When Nd7NiBr12 (R-3) is calculated with r²SCAN+rVV10, the Bader volume averaged over Nd sites is 21.6 Å^3, the Bader volume averaged over Ni sites is 30.3 Å^3 and the Bader volume averaged over Br sites is 38.9 Å^3. When Sr2Au3AlSn4 (P-4m2) is calculated with r2SCAN meta-GGA, the calculated band-gap energy (incl. SOC) is 0.00 eV. We ran r²SCAN + SOC on holes in Na2TiOS2 (P21/c) and found that its Seebeck coefficient S at T = 600 K and doping concentration 1e+18 cm⁻³ is 779 μV/K, its Seebeck coefficient S at T = 600 K and doping concentration 1e+19 cm⁻³ is 581 μV/K, its Seebeck coefficient S at T = 600 K and doping concentration 1e+20 cm⁻³ is 383 μV/K and its Seebeck coefficient S at T = 600 K and doping concentration 1e+21 cm⁻³ is 192 μV/K. We ran r2SCAN meta-GGA on ferroelectric lithium tantalate (R3c) (at a temperature of 300 K) and found that its force from third-order IFCs as % of that from second-order IFCs at classical thermal displacements is 15, its percent of heat-carrying phonon scattering due to four-phonon processes is 7 and its percentage of κ_lat carried by phonon coherences is 6.